r2SCAN+rVV10 with HSE06 band edges run on magnesium silicon nitride (010) [Pna2_1]/tantalum(V) nitride (110) [Cmcm] finished: valence offset (film less substrate) = -0.622 eV, conduction offset (film less substrate) = 2.73 eV
r2SCAN+U+rVV10 shifted to the HSE06 gap run on (NH4)2CrF5·6H2O [P-3c1] finished: refractive index at long wavelengths = 1.45, electronic permittivity = 2.11, refractive index at 589 nm = 1.46, birefringence at long wavelengths = 0.021, birefringence at 589 nm = 0.022, Abbe number = 79
r2SCAN+rVV10 run on potassium magnesium indium bromide K3MgIn3Br8 [R-3m, no. 166] finished: mean Bader charge (K) = 0.84 e, mean Bader charge (Mg) = 1.72 e, mean Bader charge (In) = 0.73 e, mean Bader charge (Br) = -0.80 e
r2SCAN with HSE06 band edges run on magnesium titanium nitride Mg4TiN4 [P-1, no. 2], Ti vacancy finished: unpaired electrons (charge +4) = 0.00, unpaired electrons (charge +2) = 0.00, unpaired electrons (charge +1) = 1
PBEsol+D3(BJ) run on La3SeO3 [R-3, no. 148], substitutional N impurity at the O site, 16.7% N finished: net spin moment of the cell = 1 μB, largest spin moment on one atom = 0.137 μB
r2SCAN meta-GGA run on Y2GeP [Cmcm, no. 63] finished: volume = 23.0 Å³/atom
r2SCAN shifted to the HSE06 gap run on CdAmTiSbO7 [Imma, no. 74] finished: refractive index at 589 nm (along a) = 2.16, refractive index at 589 nm (along b) = 2.24, refractive index at 589 nm (along c) = 2.13
r2SCAN meta-GGA run on zirconium niobium carbide Zr4NbC5 [I4/mmm, no. 139] finished: unscreened plasma energy of free electrons = 4.35 eV, least unscreened plasma energy over polarisations = 4.26 eV, lowest plasmon = 16.41 eV, sunlight absorbed by an opaque piece = 53 %, daylight through a 10 nm film = 30 %, width of hyperbolic range = 0.00 eV